* orthorhombic Pt₆MoTa [Pmm2]: DFT (r2SCAN) 5d orbital population per Ta atom (occupied states) 3.8, normalized first moment of the occupied Ta 5d projected density of states about EF -3.76 eV, 4d orbital population per Mo atom (occupied states) 5.1, normalized first moment of the occupied Mo 4d projected density of states about EF -3.28 eV, 5d orbital population per Pt atom (occupied states) 8.9, normalized first moment of the occupied Pt 5d projected density of states about EF -3.93 eV
* perovskite PuCrO₃: r2SCAN+U 3d orbital population per Cr atom (occupied states) 4.1, VBM-referenced center of mass of the occupied Cr 3d partial DOS -3.60 eV, 6d orbital population per Pu atom (occupied states) 1.2, VBM-referenced center of mass of the occupied Pu 6d partial DOS -5.14 eV, 5f orbital population per Pu atom (occupied states) 5.2, VBM-referenced center of mass of the occupied Pu 5f partial DOS -0.91 eV
* monoclinic Ni₂Mg₅Y₄ [P2/m]: DFT (r2SCAN) 4d orbital population per Y atom (occupied states) 2.5, normalized first moment of the occupied Y 4d projected density of states about EF -1.59 eV, 3d orbital population per Ni atom (occupied states) 8.9, normalized first moment of the occupied Ni 3d projected density of states about EF -1.97 eV
* monoclinic CoZnF₄ [P2₁/c]: r2SCAN+U 3d orbital population per Zn atom (occupied states) 10, VBM-referenced center of mass of the occupied Zn 3d partial DOS -4.01 eV, 3d orbital population per Co atom (occupied states) 7.1, VBM-referenced center of mass of the occupied Co 3d partial DOS -2.08 eV, 2p orbital population per F atom (occupied states) 5.8, VBM-referenced center of mass of the occupied F 2p partial DOS -4.07 eV
* rhombohedral Cu₂LaSi [R-3m]: DFT (r2SCAN) 5d orbital population per La atom (occupied states) 2.3, normalized first moment of the occupied La 5d projected density of states about EF -2.01 eV, 4f orbital population per La atom (occupied states) 0.2, normalized first moment of the occupied La 4f projected density of states about EF -2.02 eV, 3d orbital population per Cu atom (occupied states) 9.7, normalized first moment of the occupied Cu 3d projected density of states about EF -3.64 eV
* monoclinic CaAtBr [C2/m]: r2SCAN+rVV10 6p orbital population per At atom (occupied states) 5.6, VBM-referenced center of mass of the occupied At 6p partial DOS -0.96 eV, 4p orbital population per Br atom (occupied states) 5.7, VBM-referenced center of mass of the occupied Br 4p partial DOS -2.32 eV
* cubic SnAg₂La [Fm-3m]: DFT (r2SCAN) 5d orbital population per La atom (occupied states) 2.5, normalized first moment of the occupied La 5d projected density of states about EF -2.71 eV, 4f orbital population per La atom (occupied states) 0.2, normalized first moment of the occupied La 4f projected density of states about EF -2.22 eV, 4d orbital population per Ag atom (occupied states) 9.7, normalized first moment of the occupied Ag 4d projected density of states about EF -5.34 eV
* KGdZnSe3 [Cmcm]: r2SCAN+rVV10 3p orbital population per K atom (occupied states) 6.0, VBM-referenced center of mass of the occupied K 3p partial DOS -13.23 eV, 5d orbital population per Gd atom (occupied states) 1.9, 4f orbital population per Gd atom (occupied states) 7.1, VBM-referenced center of mass of the occupied Gd 4f partial DOS -4.35 eV, 3d orbital population per Zn atom (occupied states) 10
* monoclinic PuPbCsCl₆ [C2]: r2SCAN+U 5f orbital population per Pu atom (occupied states) 5.2, VBM-referenced center of mass of the occupied Pu 5f partial DOS -0.54 eV, 3p orbital population per Cl atom (occupied states) 5.5, VBM-referenced center of mass of the occupied Cl 3p partial DOS -2.67 eV
* Pt2NiIn [I4/mmm]: DFT (r2SCAN) 5d orbital population per Pt atom (occupied states) 9.1, normalized first moment of the occupied Pt 5d projected density of states about EF -3.43 eV, 3d orbital population per Ni atom (occupied states) 8.8, normalized first moment of the occupied Ni 3d projected density of states about EF -1.81 eV, 5s orbital population per In atom (occupied states) 1.2, normalized first moment of the occupied In 5s projected density of states about EF -6.91 eV
* orthorhombic Sn₂Rh₅La [Immm]: DFT (r2SCAN) 5s orbital population per Sn atom (occupied states) 1.3, normalized first moment of the occupied Sn 5s projected density of states about EF -8.13 eV, 5p orbital population per Sn atom (occupied states) 2.5, normalized first moment of the occupied Sn 5p projected density of states about EF -3.57 eV
* monoclinic Bi₄In₂SrBa₂ [C2/m]: r2SCAN+rVV10 5p orbital population per Ba atom (occupied states) 6.0, normalized first moment of the occupied Ba 5p projected density of states about EF -14.58 eV, 5s orbital population per In atom (occupied states) 1.3, normalized first moment of the occupied In 5s projected density of states about EF -5.61 eV, 5p orbital population per In atom (occupied states) 1.9, 6s orbital population per Bi atom (occupied states) 1.8
* monoclinic Zn₃Mn₂Sc₄C₃ [C2/c]: DFT (r2SCAN) 3d orbital population per Sc atom (occupied states) 1.9, normalized first moment of the occupied Sc 3d projected density of states about EF -2.27 eV, 3d orbital population per Mn atom (occupied states) 5.6, normalized first moment of the occupied Mn 3d projected density of states about EF -2.70 eV, 3d orbital population per Zn atom (occupied states) 10, normalized first moment of the occupied Zn 3d projected density of states about EF -7.32 eV
* monoclinic Zn₂La₂N₃ [C2/m]: DFT (r2SCAN) 5d orbital population per La atom (occupied states) 1.6, normalized first moment of the occupied La 5d projected density of states about EF -2.81 eV, 4f orbital population per La atom (occupied states) 0.2, normalized first moment of the occupied La 4f projected density of states about EF -1.84 eV, 3d orbital population per Zn atom (occupied states) 9.9, normalized first moment of the occupied Zn 3d projected density of states about EF -6.97 eV
* C7H8AgN3O4 [P-1]: r2SCAN+rVV10 4d orbital population per Ag atom (occupied states) 9.8, VBM-referenced center of mass of the occupied Ag 4d partial DOS -2.05 eV, 2p orbital population per C atom (occupied states) 2.6, VBM-referenced center of mass of the occupied C 2p partial DOS -5.74 eV, 2p orbital population per O atom (occupied states) 4.6, VBM-referenced center of mass of the occupied O 2p partial DOS -4.00 eV
* orthorhombic Al₂Ni₅Fe [Pbam]: DFT (r2SCAN) 3d orbital population per Fe atom (occupied states) 6.6, normalized first moment of the occupied Fe 3d projected density of states about EF -3.30 eV, 3d orbital population per Ni atom (occupied states) 8.9, normalized first moment of the occupied Ni 3d projected density of states about EF -2.14 eV, 3p orbital population per Al atom (occupied states) 2.5, normalized first moment of the occupied Al 3p projected density of states about EF -4.34 eV
* monoclinic CrBaSe₂F [P2₁/m]: DFT (r2SCAN) 5p orbital population per Ba atom (occupied states) 6.0, VBM-referenced center of mass of the occupied Ba 5p partial DOS -12.66 eV, 3d orbital population per Cr atom (occupied states) 4.5, VBM-referenced center of mass of the occupied Cr 3d partial DOS -1.98 eV, 4p orbital population per Se atom (occupied states) 4.9, VBM-referenced center of mass of the occupied Se 4p partial DOS -2.13 eV
* Sc3WMn8 [P1]: DFT (r2SCAN) 3d orbital population per Sc atom (occupied states) 2.0, normalized first moment of the occupied Sc 3d projected density of states about EF -1.58 eV, 5d orbital population per W atom (occupied states) 5.3, normalized first moment of the occupied W 5d projected density of states about EF -1.70 eV, 3d orbital population per Mn atom (occupied states) 5.7, normalized first moment of the occupied Mn 3d projected density of states about EF -2.90 eV
* monoclinic IrPuCsO₆ [C2/m]: r2SCAN+U 5d orbital population per Ir atom (occupied states) 6.1, normalized first moment of the occupied Ir 5d projected density of states about EF -4.89 eV, 2p orbital population per O atom (occupied states) 4.7, normalized first moment of the occupied O 2p projected density of states about EF -3.42 eV
* monoclinic SnCrMnCl₆ [Cc]: r2SCAN+U+rVV10 5p orbital population per Sn atom (occupied states) 1.3, 3p orbital population per Cl atom (occupied states) 5.5, VBM-referenced center of mass of the occupied Cl 3p partial DOS -3.79 eV
* tetragonal Gd₂VO₈As [I-4m2]: DFT (r2SCAN) 4s orbital population per As atom (occupied states) 0.5, VBM-referenced center of mass of the occupied As 4s partial DOS -7.85 eV, 4p orbital population per As atom (occupied states) 1.2, VBM-referenced center of mass of the occupied As 4p partial DOS -4.37 eV, 2p orbital population per O atom (occupied states) 4.9, VBM-referenced center of mass of the occupied O 2p partial DOS -1.86 eV
* Cu3Ag [Cmcm]: DFT (r2SCAN) 3d orbital population per Cu atom (occupied states) 9.8, normalized first moment of the occupied Cu 3d projected density of states about EF -2.78 eV, 4d orbital population per Ag atom (occupied states) 9.8, normalized first moment of the occupied Ag 4d projected density of states about EF -5.35 eV
* HfTaB4 [Immm]: DFT (r2SCAN) 5d orbital population per Hf atom (occupied states) 3.1, normalized first moment of the occupied Hf 5d projected density of states about EF -5.09 eV, 5d orbital population per Ta atom (occupied states) 3.9, normalized first moment of the occupied Ta 5d projected density of states about EF -4.66 eV, 2p orbital population per B atom (occupied states) 2.5, normalized first moment of the occupied B 2p projected density of states about EF -6.25 eV
* Cs3RbHg2Cl8 [P-3m1]: r2SCAN+rVV10 3p orbital population per Cl atom (occupied states) 5.7, VBM-referenced center of mass of the occupied Cl 3p partial DOS -0.98 eV
* monoclinic AgYCaS₃ [C2/m]: DFT (r2SCAN) 4d orbital population per Ag atom (occupied states) 9.8, VBM-referenced center of mass of the occupied Ag 4d partial DOS -3.76 eV, 4d orbital population per Y atom (occupied states) 1.8, 3p orbital population per S atom (occupied states) 5.0, VBM-referenced center of mass of the occupied S 3p partial DOS -2.91 eV
* rhombohedral GaNb₄C₂ [R-3m]: DFT (r2SCAN) 4d orbital population per Nb atom (occupied states) 4.0, normalized first moment of the occupied Nb 4d projected density of states about EF -3.04 eV, 4s orbital population per Ga atom (occupied states) 1.1, normalized first moment of the occupied Ga 4s projected density of states about EF -6.69 eV, 4p orbital population per Ga atom (occupied states) 2.1, normalized first moment of the occupied Ga 4p projected density of states about EF -3.13 eV
* orthorhombic Al₅Cu₆Y [Fddd]: DFT (r2SCAN) 4d orbital population per Y atom (occupied states) 2.4, normalized first moment of the occupied Y 4d projected density of states about EF -2.51 eV, 3d orbital population per Cu atom (occupied states) 9.7, normalized first moment of the occupied Cu 3d projected density of states about EF -3.81 eV, 3p orbital population per Al atom (occupied states) 2.6, normalized first moment of the occupied Al 3p projected density of states about EF -3.81 eV
* rhombohedral WAc₂NaO₆ [R-3]: r2SCAN+U 6d orbital population per Ac atom (occupied states) 1.1, VBM-referenced center of mass of the occupied Ac 6d partial DOS -4.59 eV, 5f orbital population per Ac atom (occupied states) 0.4, VBM-referenced center of mass of the occupied Ac 5f partial DOS -4.07 eV, 5d orbital population per W atom (occupied states) 3.2, VBM-referenced center of mass of the occupied W 5d partial DOS -5.28 eV
* cubic U₃PbCs₄O₁₂ [Im-3m]: DFT (r2SCAN) 6d orbital population per U atom (occupied states) 1.8, VBM-referenced center of mass of the occupied U 6d partial DOS -2.95 eV, 5f orbital population per U atom (occupied states) 2.5, VBM-referenced center of mass of the occupied U 5f partial DOS -1.73 eV, 2p orbital population per O atom (occupied states) 4.6, VBM-referenced center of mass of the occupied O 2p partial DOS -1.82 eV
* monoclinic GaNi₈B₂ [C2/m]: DFT (r2SCAN) 2p orbital population per B atom (occupied states) 2.8, normalized first moment of the occupied B 2p projected density of states about EF -4.66 eV
* cubic CrMoV₂ [F-43m]: DFT (r2SCAN) 3d orbital population per V atom (occupied states) 3.9, normalized first moment of the occupied V 3d projected density of states about EF -1.48 eV, 4d orbital population per Mo atom (occupied states) 5.4, normalized first moment of the occupied Mo 4d projected density of states about EF -2.40 eV, 3d orbital population per Cr atom (occupied states) 5.2, normalized first moment of the occupied Cr 3d projected density of states about EF -1.66 eV
* nitratine (NaNO₃): DFT (r2SCAN) 2p orbital population per N atom (occupied states) 1.8, VBM-referenced center of mass of the occupied N 2p partial DOS -7.65 eV, 2p orbital population per O atom (occupied states) 4.5, VBM-referenced center of mass of the occupied O 2p partial DOS -3.01 eV